Simulation summary

crystal; symmetry; functional; CIELAB lightness L*; CIELAB a*; colour coordinate b*; CIE 1976 a,b chroma
TaRuPdPt; Pmmm, #47; r²SCAN; 83; -1; 2; 2
BaCaRhGa; R3m, #160; r2SCAN+rVV10; 76; 0.00; 0.00; 0.00
ScTi2N; Cmmm, #65; r²SCAN; 78; 0.00; 12; 12
Mg2Pt9Zn; P4/mmm, #123; r²SCAN; 85; -4; 0.00; 4
ScMgGa2; P4/mmm, #123; r²SCAN; 84; -2; 0.00; 2
Fe5Ni2Pt; I4/mmm, #139; r²SCAN; 82; -1; 4; 4
Ni3RhB2; C2/m, #12; r²SCAN; 76; 2; 2; 3
Zr2TiZnN; P4/mmm, #123; r²SCAN; 76; 2; -3; 4
Mg9Cu2Al3Si7; P-6, #174; r²SCAN; 78; 1; -6; 6
CaLa2Bi3; Immm, #71; r2SCAN+rVV10; 63; 0.00; -3; 3
Zr3RhPt2Zn2Al; Amm2, #38; r²SCAN; 80; -3; 6; 7
BaAg4As3; P4/mmm; r²SCAN; 65; -1; -6; 6
La3Ni4Zn7; C2/m; r²SCAN; 82; 0.00; 2; 2
Ba4SbAs2; I-42d, #122; r2SCAN+rVV10; 64; -4; 3; 5
MoPd2Ge3; Pmc21; r²SCAN; 76; 0.00; 0.00; 1
Zr8Co2Ru; C2/m, #12; r²SCAN; 80; 0.00; 1; 1
HfZrPd3; C2/m; r²SCAN; 69; 4; -1; 4
NbPtZn; P63/mmc, #194; r²SCAN; 84; 0.00; 1; 1
Hf3Nb2B6; Cmmm, #65; r²SCAN; 73; -1; -1; 1
Ca3HfPt4; P4/mmm, #123; r²SCAN; 85; 0.00; 15; 15
Y2CoIr3Si4; P-4m2; r²SCAN; 77; 1; 6; 6
SrFeOsO6; P312, #149; r2SCAN+U; 55; 0.00; -8; 8
Li2Pt3Sb2; R3m, #160; r²SCAN; 77; 9; 13; 16
LuNiP; P63/mmc; r²SCAN; 74; 0.00; 20; 20
Y2PdGe3; Pmm2, #25; r²SCAN; 77; 0.00; 2; 2
TiAu2Zn2; Cmcm; r²SCAN; 76; 1; 2; 2
MoSi; P4/nmm; r²SCAN; 78; 0.00; 4; 4
Cs2Au3Tl; Pmma, #51; r²SCAN; 74; 0.00; 1; 1
MgCuIn; Pnma, #62; r²SCAN; 81; 11; 7; 13
Ti2VSi6; C222, #21; r²SCAN; 74; 0.00; 3; 3
La4Zn2Ga; R-3m, #166; r²SCAN; 81; 2; -3; 4
Hf6In5Sb; Cmmm, #65; r²SCAN; 77; 0.00; 3; 3